Calculated properties

* t-HfO2 (001) (distorted by relaxation)/body-centered cubic W (100) interface: r²SCAN+rVV10 (remark: an idealized interface; this method failed its lab check) inverse interface capacitance 1/C_i (ions relaxed) 0.2 m²/F, excess equivalent oxide thickness Δt_eq with ions relaxed in the field 0.1 angstrom
* orthorhombic LaLuO3 (100)/cubic NiAl (110) interface: r²SCAN+rVV10 (remark: an idealized interface; this method failed its lab check) inverse interface capacitance 1/C_i (ions relaxed) -0.1 m²/F, excess equivalent oxide thickness Δt_eq with ions relaxed in the field 0.0 angstrom
* R-3m YOF(0001) on Fm-3m Cu(111): r²SCAN+rVV10 (remark: an idealized interface; this method failed its lab check) inverse interface capacitance 1/C_i (ions relaxed) 0.5 m²/F, excess equivalent oxide thickness Δt_eq with ions relaxed in the field 0.2 angstrom
* hexagonal Si3N4 (0001)/fcc Ni (111) interface: r²SCAN+rVV10 (remark: an idealized interface; this method failed its lab check) inverse interface capacitance 1/C_i (ions relaxed) -1.1 m²/F, excess equivalent oxide thickness Δt_eq with ions relaxed in the field -0.4 angstrom